When free carriers (electrons) in β-NaFeO2-type magnesium silicon nitride is calculated with HSE06+SOC, the Seebeck coefficient at 600 K and a carrier concentration of 1e+18 cm⁻³ is -454 uV/K, the Seebeck coefficient at 600 K and a carrier concentration of 1e+19 cm⁻³ is -260 uV/K and the Seebeck coefficient at 600 K and a carrier concentration of 1e+20 cm⁻³ is -97 uV/K.
We ran r²SCAN+SOC on free carriers (electrons) in alpha-Ga4GeO8 and found that its Seebeck coefficient at 600 K and a carrier concentration of 1e+18 cm⁻³ is -423 uV/K, its Seebeck coefficient at 600 K and a carrier concentration of 1e+19 cm⁻³ is -231 uV/K and its Seebeck coefficient at 600 K and a carrier concentration of 1e+20 cm⁻³ is -80 uV/K.
We ran HSE06+SOC on electrons in tetradymite-type Bi2Te2Se (R-3m) and found that its Seebeck coefficient at 600 K and a carrier concentration of 1e+18 cm⁻³ is -81 uV/K, its Seebeck coefficient at 600 K and a carrier concentration of 1e+19 cm⁻³ is -200 uV/K and its Seebeck coefficient at 600 K and a carrier concentration of 1e+20 cm⁻³ is -86 uV/K.
We ran r²SCAN+SOC on free carriers (electrons) in As8Te9 (R-3m) (remark: The undoped crystal's own electrons and holes change the coefficient by 10 μV/K or more up to 10¹⁹ per cm³ at 300 K, up to 10²⁰ at 600 K and up to 10²⁰ at 900 K, and the second set's often at heavier doping and lower temperature too. Those values hang on the overlap, and on giving electrons and holes the same relaxation time. r2SCAN can close a real gap. HSE06 gives these bands no gap) and found that its Seebeck coefficient at 600 K and a carrier concentration of 1e+19 cm⁻³ is -29 uV/K and its Seebeck coefficient at 600 K and a carrier concentration of 1e+20 cm⁻³ is -97 uV/K.
When holes in CaP3 (P-1) is calculated with HSE06+SOC, the Seebeck coefficient at 600 K and a carrier concentration of 1e+18 cm⁻³ is 186 uV/K, the Seebeck coefficient at 600 K and a carrier concentration of 1e+19 cm⁻³ is 330 uV/K, the Seebeck coefficient at 600 K and a carrier concentration of 1e+20 cm⁻³ is 166 uV/K and the Seebeck coefficient at 600 K and a carrier concentration of 1e+21 cm⁻³ is 56 uV/K.
We ran r²SCAN+SOC on free carriers (electrons) in Mg2Ca2As2O (I4/mmm) and found that its Seebeck coefficient at 600 K and a carrier concentration of 1e+18 cm⁻³ is -451 uV/K, its Seebeck coefficient at 600 K and a carrier concentration of 1e+19 cm⁻³ is -258 uV/K and its Seebeck coefficient at 600 K and a carrier concentration of 1e+20 cm⁻³ is -99 uV/K.
We ran HSE06+SOC on free carriers (electrons) in La4Ca3O9 (R3) and found that its Seebeck coefficient at 600 K and a carrier concentration of 1e+18 cm⁻³ is -500 uV/K, its Seebeck coefficient at 600 K and a carrier concentration of 1e+19 cm⁻³ is -304 uV/K and its Seebeck coefficient at 600 K and a carrier concentration of 1e+20 cm⁻³ is -128 uV/K.
When hole carriers in Hg4Se3S (Pmn21) is calculated with r²SCAN+SOC (remark: The undoped crystal's own electrons and holes change the coefficient by 10 μV/K or more up to 10¹⁹ per cm³ at 300 K, up to 10²⁰ at 600 K and up to 10²⁰ at 900 K, and the second set's often at heavier doping and lower temperature too. Those values, of which some even have their sign reversed, hang on the gap, and on giving electrons and holes the same relaxation time. r2SCAN usually makes a gap too narrow. HSE06 gives these bands a gap of 0.01 eV), the Seebeck coefficient at 600 K and a carrier concentration of 1e+18 cm⁻³ is -67 uV/K, the Seebeck coefficient at 600 K and a carrier concentration of 1e+19 cm⁻³ is -27 uV/K, the Seebeck coefficient at 600 K and a carrier concentration of 1e+20 cm⁻³ is 180 uV/K and the Seebeck coefficient at 600 K and a carrier concentration of 1e+21 cm⁻³ is 88 uV/K.
When free carriers (electrons) in VSrAsO6 (P-31c) is calculated with r²SCAN+SOC, the Seebeck coefficient at 600 K and a carrier concentration of 1e+18 cm⁻³ is -673 uV/K, the Seebeck coefficient at 600 K and a carrier concentration of 1e+19 cm⁻³ is -474 uV/K, the Seebeck coefficient at 600 K and a carrier concentration of 1e+20 cm⁻³ is -277 uV/K and the Seebeck coefficient at 600 K and a carrier concentration of 1e+21 cm⁻³ is -90 uV/K.
We ran HSE06+SOC on free carriers (electrons) in Sn2Ca6NF (Fm-3m) and found that its Seebeck coefficient at 600 K and a carrier concentration of 1e+18 cm⁻³ is -434 uV/K, its Seebeck coefficient at 600 K and a carrier concentration of 1e+19 cm⁻³ is -258 uV/K and its Seebeck coefficient at 600 K and a carrier concentration of 1e+20 cm⁻³ is -106 uV/K.
We ran r²SCAN+SOC on free carriers (electrons) in Ca5SrSe6 (C2/m) and found that its Seebeck coefficient at 600 K and a carrier concentration of 1e+18 cm⁻³ is -585 uV/K, its Seebeck coefficient at 600 K and a carrier concentration of 1e+19 cm⁻³ is -387 uV/K, its Seebeck coefficient at 600 K and a carrier concentration of 1e+20 cm⁻³ is -198 uV/K and its Seebeck coefficient at 600 K and a carrier concentration of 1e+21 cm⁻³ is -57 uV/K.
We ran r²SCAN+SOC on hole carriers in silica (SiO2) (C2221) and found that its Seebeck coefficient at 600 K and a carrier concentration of 1e+18 cm⁻³ is 773 uV/K, its Seebeck coefficient at 600 K and a carrier concentration of 1e+19 cm⁻³ is 575 uV/K, its Seebeck coefficient at 600 K and a carrier concentration of 1e+20 cm⁻³ is 377 uV/K and its Seebeck coefficient at 600 K and a carrier concentration of 1e+21 cm⁻³ is 186 uV/K.